DFT results

KTcF$_{6}$ in R$\bar{3}$ was studied in r²SCAN, where its cell volume (hexagonal axes) equals 350.6 Å³ and its number of atoms in the cell equals 24. Within r²SCAN+rVV10, AgCrSe$_{2}$ in R3m is found to have a unit cell volume (hexagonal axes) of 250.0 Å³ and a number of formula units Z of 3. Within rSCAN, SnGe in F$\bar{4}$3m is found to have a cell volume of 229.4 Å³, a number of formula units Z of 4 and a volume per atom of 28.67 Å³. ScTe in P$\bar{6}$m2 was studied in GGA-PBEsol, where its unit-cell volume (2 atoms) equals 48.92 Å³ and its volume per atom equals 24.46 Å³. BeOsGe in I4mm was studied in r²SCAN, where its conventional cell volume (6 atoms) equals 72.81 Å³. Ba$_{2}$MnAl$_{2}$O$_{6}$ in R$\bar{3}$m was studied in SevenNet-l3i5 (machine-learned potential), where its cell volume (hexagonal axes) equals 528.4 Å³, its number of atoms in the cell equals 33 and its volume per atom equals 16.01 Å³. YMo3WCu3O12 in R-3 was studied in r²SCAN, where its volume of the unit cell (hexagonal axes, 60 atoms) equals 645.1 Å³ and its volume per atom equals 10.75 Å³. MgTi$_{2}$N in C2/m was studied in GGA-PBEsol, where its volume of the unit cell equals 115.1 Å³ and its number of atoms in the cell equals 8.